SrNb2O4 (Pbcm) was studied in DFT (r2SCAN), where its unit cell volume (Z = 4) equals 375.2 Å³ and its volume per atom equals 13.40 Å³.
Within PET-OMAD-S (machine-learned potential), orthorhombic TaTi (Cmmm, orthorhombic) is found to have a unit cell volume (4 atoms) of 67.93 Å³ and a volume per atom of 16.98 Å³.